{"compound": "Ca₂Ag₃In₂", "space_group": "#12", "method": "r2SCAN", "convex hull distance ΔE_hull [meV/atom]": 57, "cohesive energy [eV/atom]": 2.85, "DOS(EF) [per eV per atom]": 0.51, "Sommerfeld constant without mass enhancement [mJ/(mol K²)]": 8.40, "crystallographic density Dx [g/cc]": 6.24}
{"compound": "Co₂Pt₂Ni₃", "space_group": "#12", "method": "PBEsol+DMFT", "γel [mJ/(mol K²)]": 107.31}
{"compound": "ordered ScHf₀.₅Zr₀.₅Ti₂Sb₂", "space_group": "#38", "method": "PBEsol+DMFT", "γel [mJ/(mol K²)]": 12.432}
{"compound": "La2Ni3P", "space_group": "Fmmm", "method": "r2SCAN", "convex hull distance ΔE_hull [meV/atom]": 76, "cohesive energy [eV/atom]": 4.91, "DOS(EF) [per eV per atom]": 0.59, "Sommerfeld constant without mass enhancement [mJ/(mol K²)]": 8.28, "crystallographic density Dx [g/cc]": 7.00}
{"compound": "ordered TiNi₂Ga₀.₅Al₀.₅", "space_group": "#164", "method": "r2SCAN", "convex hull distance ΔE_hull [meV/atom]": 53, "cohesive energy [eV/atom]": 4.84, "DOS(EF) [per eV per atom]": 0.66, "Sommerfeld constant without mass enhancement [mJ/(mol K²)]": 6.24, "crystallographic density Dx [g/cc]": 6.80}
{"compound": "HfNbMn2", "space_group": "P4/mmm", "method": "r2SCAN", "convex hull distance ΔE_hull [meV/atom]": 129, "cohesive energy [eV/atom]": 4.83, "DOS(EF) [per eV per atom]": 0.52, "Sommerfeld constant without mass enhancement [mJ/(mol K²)]": 4.88, "crystallographic density Dx [g/cc]": 9.30, "SOC-corrected formation energy [eV/atom]": -0.018}
{"compound": "Mg₆ZnIn₂", "space_group": "#136", "method": "r2SCAN", "convex hull distance ΔE_hull [meV/atom]": 48, "cohesive energy [eV/atom]": 1.91, "DOS(EF) [per eV per atom]": 0.35, "Sommerfeld constant without mass enhancement [mJ/(mol K²)]": 7.47, "crystallographic density Dx [g/cc]": 3.79}
{"compound": "Y5Si2", "space_group": "C2/m", "method": "PET-OMat, harmonic, at constant volume, on a structure that the potential relaxed and DFT didn't", "harmonic heat capacity at 298 K by a learned potential [J/(mol K)]": 166.6}
{"compound": "MgBe₂P₂", "space_group": "#164", "method": "PET-OMAD-S (machine-learned potential)", "lowest zone-center optical phonon frequency (negative if imaginary) [cm-1]": 192.2, "linear CTE α_avg (300 K) [ppm/°C]": 7.979, "α⊥c(300 K) [ppm/°C]": 12.37, "linear expansion coefficient α∥c at room temperature [ppm/°C]": -0.806, "macroscopic Grüneisen parameter at room temperature": 0.928, "constant-pressure heat capacity (Cp) at room temperature [J/(mol K)]": 100.25}
{"compound": "Y₃Pt₁₂Ga", "space_group": "#123", "method": "r2SCAN", "convex hull distance ΔE_hull [meV/atom]": 10, "cohesive energy [eV/atom]": 6.11, "DOS(EF) [per eV per atom]": 0.67, "Sommerfeld constant without mass enhancement [mJ/(mol K²)]": 25.4, "crystallographic density Dx [g/cc]": 16.7, "SOC-corrected formation energy [eV/atom]": -0.859}
{"compound": "FeSiB", "space_group": "Cmcm", "system": "double counting: fixed, bands: pbesol, kelvin: 600", "method": "PBEsol+DMFT at 600 K with a fixed double counting", "magnetic-ion contribution to the states at the poorer edge of the DMFT gap (0 if there is no gap or a wide band sets it) [%]": 0.00, "electronic heat capacity coefficient by DMFT [mJ/(mol K²)]": 11.88}
{"compound": "TlCuUSe₄", "space_group": "#11", "method": "r²SCAN+rVV10", "convex hull distance ΔE_hull [meV/atom]": 30, "cohesive energy [eV/atom]": 4.16, "DOS(EF) [per eV per atom]": 0.19, "Sommerfeld constant without mass enhancement [mJ/(mol K²)]": 3.15, "crystallographic density Dx [g/cc]": 7.90, "SOC-corrected formation energy [eV/atom]": -0.822}